Task: estimate the PBEsol result for Cd3BiAs [Cmme].
Answer: volume of the conventional unit cell (20 atoms) 548.5 Å³ and volume per atom 27.42 Å³

Q: What does HSE06 give for CsCuGeSe3 [Fddd]?
A: The volume of the conventional unit cell (192 atoms) is 7035 Å³.

Q: What does r2SCAN+U give for Mn3WO6 [Pc]?
A: The cell volume (20 atoms) is 222.8 Å³ and the volume per atom is 11.14 Å³.

Task: estimate the revTPSS result for alpha-LaC2.
Answer: unit cell volume (Z = 2) 101.5 Å³

Q: What does r²SCAN give for Cs3NaHg2F9 [P-3m1]?
A: The unit cell volume is 274.8 Å³ and the number of formula units Z is 1.

Task: estimate the PBEsol result for In3AlN3P [P3m1].
Answer: unit cell volume (Z = 1) 129.8 Å³

Q: What does r²SCAN give for CrSiP2N6 [C2/c]?
A: The cell volume is 379.6 Å³ and the number of atoms in the cell is 40.

Q: What does EAM (force field) give for TaTiW8 [P-1]?
A: The unit cell volume is 162.1 Å³ and the number of formula units Z is 1.

Q: What does optB86b-vdW give for Bi4As2Se3 [P-3m1]?
A: The cell volume is 252.3 Å³ and the number of atoms in the cell is 9.

Task: estimate the PBEsol result for Bi2GeO5 [Cmc2_1].
Answer: cell volume 461.2 Å³ and number of atoms in the cell 32

Task: estimate the MACE-MPA-0 (machine-learned potential) result for Sc2PtLi [Fm-3m].
Answer: cell volume 290.4 Å³ and number of formula units Z 4

Q: What does PBEsol give for In2CuO4 [I4/mmm]?
A: The unit cell volume (Z = 2) is 160.5 Å³.

Q: What does r²SCAN give for Co2VGe [P6_3/mmc]?
A: The cell volume V (8 atoms) is 97.52 Å³ and the volume per atom is 12.19 Å³.

Q: What does r2SCAN+rVV10 give for TlEuCl3 [Cmcm]?
A: The cell volume V is 592.4 Å³ and the number of formula units Z is 4.

Q: What does r²SCAN give for La4Cu3Si [Pmm2]?
A: The cell volume is 203.8 Å³, the number of atoms in the cell is 8 and the volume per atom is 25.47 Å³.

Task: estimate the PET-OMAD-S (machine-learned potential) result for BiSbTe3 [C2].
Answer: unit-cell volume 636.4 Å³ and number of atoms in the cell 20

Task: estimate the PBEsol result for Ni2Pd7Te [C2/m].
Answer: cell volume V 584.8 Å³, number of atoms in the cell 40 and volume per atom 14.62 Å³

Task: estimate the PBE result for B3O4Cl [I4_1].
Answer: unit cell volume 784.3 Å³, number of atoms in the cell 32 and volume per atom 24.51 Å³

Q: What does LDA give for CdP2 [Pna21]?
A: The unit cell volume (Z = 4) is 266.3 Å³.

Task: estimate the PET-OMAD-S (machine-learned potential) result for monoclinic LaTaO4 [P21/c] (remark: doubtful: it relaxed to a cell whose proportions differ from the given one's by over 8%).
Answer: cell volume V 347.7 Å³ and number of atoms in the cell 24

Q: What does rVV10 give for Bi4Se4I3Cl [Cm]?
A: The conventional cell volume is 826.1 Å³ and the number of formula units Z is 2.

Task: estimate the r²SCAN result for HgAuCu4Sb2S8 [Amm2].
Answer: unit-cell volume 681.9 Å³ and number of atoms in the cell 32

Q: What does r²SCAN give for Na4Zn3V3O12Cl [P6_3]?
A: The unit cell volume is 883.2 Å³ and the number of atoms in the cell is 46.

Q: What does PBEsol give for NbWGe4 [P4/mmm]?
A: The volume of the unit cell (Z = 1) is 92.33 Å³.

Task: estimate the PBE result for HfSiO4 [P2].
Answer: cell volume V 283.2 Å³ and number of atoms in the cell 18

Task: estimate the r2SCAN+rVV10 result for InAlSi2Te6 [I4/mcm].
Answer: volume of the conventional unit cell (40 atoms) 1374 Å³

Q: What does TM give for ZrIrAgIn [F-43m]?
A: The cell volume V is 286.3 Å³ and the number of formula units Z is 4.

Task: estimate the SCAN result for c-In2O3.
Answer: conventional cell volume 1042 Å³ and number of formula units Z 16

Q: What does HSEsol give for Th7Rh3 [P63mc]?
A: The unit cell volume (Z = 2) is 528.8 Å³.

Task: estimate the PBEsol result for CrTiSiC3 [P3m1].
Answer: cell volume 67.59 Å³ and number of formula units Z 1

Q: What does PET-OMat-S (machine-learned potential) give for IrMn [P4/mmm]?
A: The unit cell volume (Z = 1) is 26.60 Å³.

Task: estimate the PBEsol result for Rb2MgMnF6 [P4/mmm] (remark: not the ground state).
Answer: unit cell volume 141.9 Å³, number of formula units Z 1 and volume per atom 14.19 Å³